DFT results

Within DFT-r2SCAN, BaSrAuGe₃ (Fmmm) is found to have a color coordinate L* of 72, an a* of -1, a colour coordinate b* of 1 and a CIELAB chroma of 1.
Within DFT-r2SCAN, Ta₄CuGe (I422) is found to have a color coordinate L* of 76, an a* of 1, a colour coordinate b* of -1 and a CIELAB chroma of 1.
NbFe4Ni (F-43m) was studied in DFT-r2SCAN, where its color coordinate L* equals 82, its a* equals 1, its colour coordinate b* equals 6 and its CIELAB chroma equals 6.
Ti₃Mn₂Ga₃ (P6̄2m) was studied in DFT-r2SCAN, where its color coordinate L* equals 78, its a* equals 2, its colour coordinate b* equals 3 and its CIELAB chroma equals 4.
Within DFT-r2SCAN, SrCa₂Ag₂ (I4/mmm) is found to have a color coordinate L* of 88, an a* of -2, a colour coordinate b* of 6 and a CIELAB chroma of 6.
Within DFT-r2SCAN, SrPdZn (Pnma) is found to have a color coordinate L* of 83, an a* of -4, a colour coordinate b* of 8 and a CIELAB chroma of 10.
Sr2TaPt7P3 (I-4m2) was studied in DFT-r2SCAN, where its color coordinate L* equals 74, its a* equals 3, its colour coordinate b* equals 1 and its CIELAB chroma equals 3.
Rb₂K₆Au₂O (P3̄1m) was studied in DFT-r2SCAN, where its color coordinate L* equals 55, its a* equals 7, its colour coordinate b* equals 47 and its CIELAB chroma equals 47.
Within DFT-r2SCAN, La₂TiRh₃Ge₄ (P4̄m2) is found to have a color coordinate L* of 75, an a* of 1, a colour coordinate b* of 6 and a CIELAB chroma of 6.
ScCu₅Al₂ (P4/mmm) was studied in DFT-r2SCAN, where its color coordinate L* equals 77, its a* equals 4, its colour coordinate b* equals 3 and its CIELAB chroma equals 5.
Mg₅PdZn₄ (P4/mmm) was studied in DFT-r2SCAN, where its color coordinate L* equals 93, its a* equals 0.00, its colour coordinate b* equals 4 and its CIELAB chroma equals 4.
PtCu7 (Fm-3m) was studied in DFT-r2SCAN, where its color coordinate L* equals 87, its a* equals -1, its colour coordinate b* equals 6 and its CIELAB chroma equals 6.